DFT results

With HSE06, we obtain for tetragonal CoGe4Ir3La4 in I-42m, #121 a volume of the unit cell (24 atoms) of 528.2 Å³ and a volume per atom of 22.01 Å³.
With r2SCAN, we obtain for tetragonal Mo5TaZr2 in I4/mmm, #139 a volume of the unit cell of 276.2 Å³ and a number of atoms in the cell of 16.